With PBEsol+D3(BJ), we obtain for AgInSeSnTe₃ in P1 (remark: doubtful: it includes the strain energy of another functional's geometry) an excess enthalpy over a mechanical mixture of I4̄ AgInSnTe₄ and I4̄ AgInSnSe₄ of 6.084 meV atom⁻¹.